DFT results

| formula | symmetry | functional | result |
|---|---|---|---|
| InCoLa3 | R-3c | r2SCAN | zz component of the La electric-field-gradient tensor in its principal axis system 18.5 ×10²¹ V/m²; lanthanum electric field gradient (EFG) asymmetry parameter 0.03; magnitude of e²qQ/h at the La site 92.4 MHz; position of the highest-frequency peak in the lanthanum NQR spectrum 19.8 MHz; zz component of the Co electric-field-gradient tensor in its principal axis system 0.01 ×10²¹ V/m²; zz component of the In electric-field-gradient tensor in its principal axis system -0.54 ×10²¹ V/m² |
| Sn6ScLi5 | P2/m | r2SCAN | zz component of the Sc electric-field-gradient tensor in its principal axis system -0.30 ×10²¹ V/m²; scandium electric field gradient (EFG) asymmetry parameter 0.34; magnitude of e²qQ/h at the Sc site 1.58 MHz; position of the highest-frequency peak in the scandium NQR spectrum 0.335 MHz |
| AlPtNbTi | Pmmm | r2SCAN | zz component of the Ti electric-field-gradient tensor in its principal axis system 1.80 ×10²¹ V/m²; titanium electric field gradient (EFG) asymmetry parameter 0.25; magnitude of e²qQ/h at the Ti site 10.8 MHz; position of the highest-frequency peak in the titanium NQR spectrum 2.29 MHz; zz component of the Nb electric-field-gradient tensor in its principal axis system -1.98 ×10²¹ V/m²; niobium electric field gradient (EFG) asymmetry parameter 0.82 |
| HgMgTh | P-62m | r2SCAN | zz component of the Th electric-field-gradient tensor in its principal axis system 26.7 ×10²¹ V/m²; magnitude of e²qQ/h at the Th site 2006 MHz; position of the highest-frequency peak in the thorium NQR spectrum 590 MHz; zz component of the Mg electric-field-gradient tensor in its principal axis system -0.39 ×10²¹ V/m²; magnesium electric field gradient (EFG) asymmetry parameter 0.65 |